DFT results

| compound | symmetry | functional | result |
|---|---|---|---|
| Ca2Pd12P7 | P-3 | DFT-r2SCAN | nearest-neighbour bond length d(Pd–P) 2.35 Å; nearest-neighbour bond length d(Ca–P) 3.05 Å |
| PbCeOS2 | P4/nmm | DFT-r2SCAN | nearest-neighbour bond length d(Ce–O) 2.34 Å; nearest-neighbour bond length d(Pb–S) 2.74 Å |
| Ba2NpTiO6 | Fm-3m | r²SCAN+U | nearest-neighbour bond length d(Ti–O) 1.98 Å; nearest-neighbour bond length d(Np–O) 2.22 Å; nearest-neighbour bond length d(Ba–O) 2.98 Å |
| Mg3Au2Zn7 | R-3m | DFT-r2SCAN | minimum Zn–Zn interatomic distance 2.54 Å; nearest-neighbour bond length d(Au–Zn) 2.68 Å; nearest-neighbour bond length d(Mg–Au) 2.97 Å; nearest-neighbour bond length d(Mg–Zn) 2.98 Å |
| AlHf4S8 | F-43m | DFT-r2SCAN | nearest-neighbour bond length d(Al–S) 2.29 Å; nearest-neighbour bond length d(Hf–S) 2.50 Å |
| Na2SrCeS4 | P2/m | DFT-r2SCAN | nearest-neighbour bond length d(Ce–S) 2.69 Å; nearest-neighbour bond length d(Na–S) 2.87 Å; nearest-neighbour bond length d(Sr–S) 2.94 Å |
| Ag3Au8In2 | Cmmm | DFT-r2SCAN | minimum Au–Au interatomic distance 2.75 Å; nearest-neighbour bond length d(Ag–Au) 2.83 Å; nearest-neighbour bond length d(Au–In) 2.83 Å |
| Ba2Zn3Al | Cm | DFT-r2SCAN | nearest-neighbour bond length d(Zn–Al) 2.60 Å; minimum Zn–Zn interatomic distance 2.63 Å; nearest-neighbour bond length d(Ba–Zn) 3.40 Å |
| Sc6RuP2 | P-62m | DFT-r2SCAN | nearest-neighbour bond length d(Sc–Ru) 2.65 Å; nearest-neighbour bond length d(Sc–P) 2.74 Å |
| K5H3S5O14 | C2/m | DFT-r2SCAN | nearest-neighbour bond length d(H–S) 1.35 Å; nearest-neighbour bond length d(S–O) 1.45 Å; nearest-neighbour bond length d(K–O) 2.66 Å |
| SrMnF4 | Cmc21 | r²SCAN+U | nearest-neighbour bond length d(Mn–F) 2.06 Å; nearest-neighbour bond length d(Sr–F) 2.42 Å |
| NaAg2OsCl8 | P2/m | r²SCAN+rVV10 | nearest-neighbour bond length d(Os–Cl) 2.32 Å; nearest-neighbour bond length d(Ag–Cl) 2.53 Å; nearest-neighbour bond length d(Na–Cl) 2.69 Å |